Simulation summary

Mn1 S1 Se1 Zn1 [R3m] by GGA-PBEsol (remark: not the ground state) => unit cell volume (hexagonal axes, 12 atoms) 207.5 Å³
C4H10N2O4 [P21/c] by rVV10 => unit cell volume (40 atoms) 334.8 Å³, volume per atom 8.371 Å³
half-Heusler ScRhTe by r²SCAN => unit cell volume (Z = 4) 247.9 Å³
Cr1 N2 V2 W1 [P4mm] by GGA-PBE => unit cell volume 63.08 Å³, number of atoms in the cell 6
SrSbF5 [Pbcm] by r²SCAN => unit cell volume 433.4 Å³, number of formula units Z 4, volume per atom 15.48 Å³
Mo3 Nb1 S8 [Imm2] by GFN1-xTB (tight binding) => unit cell volume (Z = 2) 415.8 Å³
Li2 N2 Th1 [P-3m1] by HSE => unit cell volume 64.20 Å³, number of atoms in the cell 5
Se3 Te1 Ti2 [C2/m] by r²SCAN+rVV10 => unit cell volume 565.9 Å³, number of formula units Z 4